Compound  Space group  Functional  Remark  Result
half-Heusler yttrium platinum antimonide  -  vdW-DF-cx  -  cell volume V (Z = 4) 280.3 Å³
B$_{5}$P$_{4}$Sb  Imm2  PBE  -  cell volume V (Z = 2) 257.6 Å³
RbAg2IBr2  P21/m  r²SCAN+rVV10  -  cell volume V (12 atoms) 384.0 Å³; volume per atom 32.00 Å³
LaYb$_{3}$Pd$_{4}$  Im$\bar{3}$m  r²SCAN  -  cell volume V (Z = 2) 348.6 Å³
KLaTiO$_{4}$  P4/nmm  HSE06  -  cell volume V (14 atoms) 198.1 Å³
CsMnNpCl$_{6}$  Imma  r²SCAN+U  -  cell volume V (Z = 4) 1296 Å³
ordered CsLiSe$_{0.5}$Te$_{0.5}$  P4mm  r²SCAN  -  cell volume V (6 atoms) 193.8 Å³
Ca$_{5}$Ga$_{6}$O$_{14}$  Cmc2$_{1}$  r²SCAN  -  cell volume V (Z = 4) 1356 Å³; volume per atom 13.56 Å³
K$_{11}$Bi$_{5}$O$_{11}$  Cm  r²SCAN+rVV10  -  cell volume V 1173 Å³; number of formula units Z 2; volume per atom 21.72 Å³
PbLaFeSnO$_{6}$  Pc  r²SCAN  not the ground state  cell volume V (Z = 2) 258.4 Å³; volume per atom 12.92 Å³
Ca$_{4}$MoW$_{2}$SeO$_{16}$  P2  PET-OMat-S (machine-learned potential)  -  cell volume V (Z = 1) 321.6 Å³; volume per atom 13.40 Å³
CaTiRhAgBi$_{3}$  Pm  r²SCAN  -  cell volume V 1766 Å³; number of formula units Z 10
Ni$_{3}$V$_{2}$S$_{6}$  R$\bar{3}$  r²SCAN  -  cell volume V (hexagonal axes, 33 atoms) 508.5 Å³
Na$_{2}$LiRh$_{3}$O$_{6}$  C2/m  PBEsol  -  cell volume V 247.4 Å³; number of formula units Z 2; volume per atom 10.31 Å³
Cr$_{4}$InGa  P4/nmm  r²SCAN  doubtful: the cells may be in different spin or electronic states, so their differences needn't come from the stated change  cell volume V 169.6 Å³; number of formula units Z 2
NbVO4  Cmmm  MACE-MPA-0 (machine-learned potential)  not the ground state  cell volume V (12 atoms) 139.7 Å³